Computed values

Within OFR2, TiGe [P4/mmm] is found to have a unit cell volume (6 atoms) of 102.2 Å³.